{"compound": "Ca2GdTaO6", "space_group": "P21", "method": "DFT-HSE06", "computed electronic band gap [eV]": 6.10}
{"compound": "Cs3Ga2F9", "space_group": "P63/mmc", "method": "DFT-HSE06", "computed electronic band gap [eV]": 8.37}
{"compound": "Mg2TiPd3", "space_group": "Cmmm", "method": "DFT-r2SCAN", "computed electronic band gap [eV]": 0.00}
{"compound": "SrLaAgSe3", "space_group": "Pnma", "method": "DFT-HSE06", "computed electronic band gap [eV]": 2.32}